Task: estimate the DFT-r2SCAN result for orthorhombic B4 Ti3 (space group Immm).
Answer: unit cell volume 136.0 Å³ and number of atoms in the cell 14

Task: estimate the DFT-r2SCAN result for orthorhombic Ge2 Nd1 Pt1 (space group Immm).
Answer: unit cell volume 646.1 Å³, number of formula units Z 8 and volume per atom 20.19 Å³

Task: estimate the DFT-PBE result for Co3Rh (space group R-3m).
Answer: unit cell volume (hexagonal axes) 143.4 Å³ and number of formula units Z 3

Task: estimate the DFT-r2SCAN result for hexagonal N2 Si1 Ti3 (space group P63/mmc).
Answer: unit cell volume 135.6 Å³, number of atoms in the cell 12 and volume per atom 11.30 Å³

Q: What does r2SCAN+rVV10 give for rhombohedral Au2 Bi1 Sn1 (space group R3m)?
A: The unit cell volume (hexagonal axes, Z = 3) is 291.7 Å³ and the volume per atom is 24.31 Å³.

Task: estimate the MACE-MPA-0 (machine-learned potential) result for monoclinic Ni2 Pt3 Zn1 (space group C2/m).
Answer: unit cell volume (Z = 2) 165.0 Å³

Task: estimate the DFT-r2SCAN result for Hf2Sb (space group Pnnm).
Answer: unit cell volume (36 atoms) 803.5 Å³ and volume per atom 22.32 Å³

Task: estimate the PET-OMat-S (machine-learned potential) result for orthorhombic Nd1 Pb2 Pd1 (space group Cmcm).
Answer: unit cell volume 434.4 Å³ and number of atoms in the cell 16